DFT results

Rb2Y2NpS6 (space group C2/m, monoclinic) by r²SCAN+rVV10 → hole mass (along a) 3.5 m_e, hole mass (along b) 38 m_e